Calculated properties

compound; space group; method; Drude plasma energy (maximum over directions) [eV]; plasma frequency anisotropy ω_p,max/ω_p,mid
BaSi6; C2/m; r2SCAN+rVV10; 1.57; 1.3
Th3Tl5; Cmcm; r2SCAN+rVV10; 2.70; 1.0
Sr2ZnGeN; P21/m; r2SCAN+rVV10; 4.07; 4.7
YRh2Si; R-3m, rhombohedral; r2SCAN+rVV10; 5.31; 2.1